Simulation summary

Tm3Cu4Ge4 in Immm | r²SCAN | C11 217 GPa | C12 74.5 GPa | C13 55.2 GPa | C22 194 GPa | C23 60.1 GPa | C33 223 GPa
baddeleyite-type HfO2, S_O-H_i pair | r²SCAN (remark: S_O–H_i(+5) may not be converged; a level of S_O–H_i may be missing) | binding energy (> 0 is attractive) for S_O (q = +4) + H_i (q = +1) → (S_O–H_i) (q = +5) -0.50 eV
Sc8AsP3Te3 in R-3m | r²SCAN | ħω_p (intraband, unscreened) 2.52 eV | unscreened plasma energy (minimum over polarisation directions) 1.49 eV | lowest volume plasmon energy Ep 16.79 eV | opaque-surface solar absorptance α_sol 60 % | daylight transmittance of a 10 nm film 46 % | bandwidth of hyperbolic dispersion 0.04 eV
BeCdSSe in P3m1 | PBEsol | lowest zone-centre optic mode frequency (negative when imaginary) 72.54 cm^-1
Ru3PtAl4 in Pmmm | r²SCAN | volume 13.4 Å3/atom
zinc blende InP, hafnium interstitial migration, q=+4 | HSE06 | three-dimensional diffusion barrier 2.55 eV
PuRuSi in Pnma | r²SCAN | plasma frequency ωp 1.10 eV | rms band velocity at the Fermi level 1.21 ×10⁵ m/s | interconnect figure of merit ρλ 53.2 ×10⁻¹⁶ Ω m² | lowest plasma frequency ωp 0.82 eV | maximum plasma frequency 1.42 eV | ρλ product along the best axis 33.5 ×10⁻¹⁶ Ω m²
rhombohedral InSe(0001) covered by rhombohedral KErS2(0001) | r²SCAN+rVV10 | work of interfacial separation 0.24 J m-2 | shortest nearest-neighbour distance across the interface 3.52 Å | interface dipole -1.99 eV
Ra2PtScO6 in Fm-3m | r²SCAN | density of states at the Fermi level 0.50 per eV per atom
PtSe in R-3m, spin-orbit: if heavy | Ziman's formula (on r²SCAN's electron-phonon coupling, with PBEsol's spin-orbit correction) | phonon-limited TCR at 300 K (r2SCAN, including any SOC correction) 0.353 % per K
WO3 in P21/c, Na_i, in the growth limit that most favours this defect | r²SCAN with HSE06 band edges | ΔHf (EF = E_VBM + Eg/2) -1.18 eV
Ba2La2MgZr3O12 in P1 | r²SCAN | mass per unit volume 6.15 g/cm3 | energy relative to the most stable decomposition products 46 meV atom⁻¹ | cohesive energy (E_coh) 6.79 eV per atom
cubic GeTe(111) covered by B32 LiGa(111) | r²SCAN+rVV10 | shortest nearest-neighbour distance across the interface 2.62 Å | interface dipole -1.89 eV
Ir5In3 in Cmmm | HSE06 | E_f -0.04 eV per atom
tetragonal SnO2(101) covered by 1:2 ordered perovskite Ba3MgNb2O9(0001) | r²SCAN+rVV10 | work of interfacial separation 1.34 J m-2 | shortest nearest-neighbour distance across the interface 2.02 Å | interface dipole -2.53 eV
SrMgPd in Pnma | r²SCAN | principal EFG component Vzz at the Sr site 2.99 ×10²¹ V/m² | asymmetry parameter of the electric field gradient at Sr 0.03 | magnitude of the Sr quadrupole coupling constant 22.0 MHz | highest nuclear quadrupole resonance frequency of strontium 3.67 MHz | principal EFG component Vzz at the Mg site 0.08 ×10²¹ V/m² | asymmetry parameter of the electric field gradient at Mg 0.31